{"compound": "Sc2Sn2O7", "space_group": "No. 14", "method": "r²SCAN", "cell volume [Å³]": 302.9, "number of formula units Z": 2, "volume per atom [Å³]": 13.77}
{"compound": "C", "space_group": "No. 139", "method": "LDA", "cell volume V (4 atoms) [Å³]": 26.47}
{"compound": "Li2S", "space_group": "Pnma", "method": "GGA-PBEsol", "volume of the unit cell (12 atoms) [Å³]": 168.4, "volume per atom [Å³]": 14.04}
{"compound": "rock-salt TiN", "space_group": "Fm-3m", "method": "TPSS", "cell volume (Z = 4) [Å³]": 76.51, "volume per atom [Å³]": 9.564}
{"compound": "Sc4Pt2PdLi", "space_group": "No. 166", "method": "r²SCAN", "unit cell volume (hexagonal axes, 24 atoms) [Å³]": 430.1}
{"compound": "Zr2Ga", "space_group": "No. 194", "method": "GGA-PBEsol", "unit cell volume (Z = 2) [Å³]": 116.0}
{"compound": "MgCoIrGa", "space_group": "F-43m", "method": "r²SCAN", "volume of the conventional unit cell (Z = 4) [Å³]": 217.4, "volume per atom [Å³]": 13.59}
{"compound": "CoTiO3", "space_group": "No. 161", "method": "r2SCAN+U", "cell volume V (hexagonal axes) [Å³]": 309.0, "number of formula units Z": 6}
{"compound": "Ga6As5Sb", "space_group": "P-4m2", "method": "PET-OMat-S (machine-learned potential)", "unit cell volume [Å³]": 297.9, "number of atoms in the cell": 12, "volume per atom [Å³]": 24.82}
{"compound": "KIrS2", "space_group": "R3m", "method": "SCAN", "volume of the unit cell (hexagonal axes, Z = 3) [Å³]": 238.5}
{"compound": "MgIn2S4", "space_group": "No. 12", "method": "r2SCAN+rVV10", "volume of the unit cell (Z = 2) [Å³]": 302.3, "volume per atom [Å³]": 21.59}
{"compound": "NbW2MoS8", "space_group": "No. 156", "method": "rVV10", "volume of the conventional unit cell (12 atoms) [Å³]": 226.9, "volume per atom [Å³]": 18.91}
{"compound": "CsCeCdSe3", "space_group": "Cmcm", "method": "optB86b-vdW", "cell volume V [Å³]": 781.4, "number of atoms in the cell": 24, "volume per atom [Å³]": 32.56}
{"compound": "HfZrCl8", "space_group": "No. 9", "method": "r2SCAN+rVV10", "cell volume [Å³]": 1050, "number of formula units Z": 4}
{"compound": "Pt3Ga2Al2", "space_group": "No. 166", "method": "r²SCAN", "volume of the unit cell (hexagonal axes, Z = 3) [Å³]": 329.1, "volume per atom [Å³]": 15.67}
{"compound": "Ga2Al2P3As", "space_group": "No. 160", "method": "GGA-PBE", "volume of the conventional unit cell (hexagonal axes, 24 atoms) [Å³]": 516.6, "volume per atom [Å³]": 21.53}
{"compound": "RbLiBeO2", "space_group": "No. 57", "method": "r2SCAN+rVV10", "cell volume V (20 atoms) [Å³]": 285.4}
{"compound": "nickeline (NiAs)", "space_group": "No. 194", "method": "GGA-PBE", "volume of the conventional unit cell [Å³]": 58.08, "number of formula units Z": 2}
{"compound": "hcp Mg", "space_group": "No. 194", "method": "MEAM (force field)", "cell volume [Å³]": 46.35, "number of atoms in the cell": 2}
{"compound": "Cs3RbK2As2", "space_group": "No. 156", "method": "HSE", "conventional cell volume [Å³]": 353.0, "number of atoms in the cell": 8}
{"compound": "IrAlSi", "space_group": "No. 38", "method": "r²SCAN", "unit cell volume [Å³]": 260.8, "number of formula units Z": 6, "volume per atom [Å³]": 14.49}
{"compound": "La3Cr5SnO14", "space_group": "No. 150", "method": "PBE+U", "volume of the conventional unit cell (23 atoms) [Å³]": 316.2}
{"compound": "SrInBi", "space_group": "No. 156", "method": "GGA-PBEsol", "volume of the unit cell (3 atoms) [Å³]": 101.4}
{"compound": "YCu3Si2", "space_group": "No. 65", "method": "PET-MAD-S 1.6 (machine-learned potential)", "unit cell volume [Å³]": 174.9, "number of formula units Z": 2}